DFT results

With DFT-PBEsol, we obtain for MgZn2O3 (I4/mmm) (-2.25% uniaxial strain along [001]) (remark: doubtful) a uniaxial stress, positive in tension of -4.819 GPa.